First-principles data

According to DFT-r2SCAN, Pd8AgAs2 (Cm, monoclinic) has an avg. Bader vol. (Pd) of 16.0 Å^3, an avg. Bader vol. (Ag) of 16.4 Å^3 and an avg. Bader vol. (As) of 14.1 Å^3.